| compound | space group | method | result |
|---|---|---|---|
| Pt2In3 | - | r2SCAN | volume change on forming from the elements -8.05 %; heat of formation -289.50 kJ/mol; energy above competing phases 0.70 kJ/mol; Young's modulus 126.200 GPa; bulk modulus 127.8 GPa; shear modulus 47.3 GPa |
| TaCo₂B₄ | Immm | r2SCAN | energy above hull 13 meV/atom; cohesive energy 6.50 eV/atom; states at Fermi level 0.24 per eV per atom; unenhanced Sommerfeld coefficient 3.99 mJ/(mol K²); density 9.72 g/cm³; formation energy with spin-orbit coupling -0.474 eV/atom |